r²SCAN+rVV10 run on TiSnO3 (P21/m) finished: electron mass (along b) = 1.9 m_e, electron mass (at 5° from c) = 3.7 m_e, electron mass (at 5° from the normal to the bc plane) = 22 m_e